First-principles data

Within hybrid DFT (HSE06), TlGeI3 (#62) is found to have a calculated smallest direct gap of 2.722 eV.